Calculated properties

Within r²SCAN, tetragonal ZrSnO4 (space group I41/a) is found to have an average Bader volume per Zr atom of 9.8 Å³, an average Bader volume per Sn atom of 10.4 Å³ and an average Bader volume per O atom of 12.1 Å³.
monoclinic Ca8RhAg2 (space group C2/m) was studied in r²SCAN, where its average Bader volume per Ca atom equals 24.3 Å³, its average Bader volume per Rh atom equals 53.9 Å³ and its average Bader volume per Ag atom equals 58.0 Å³.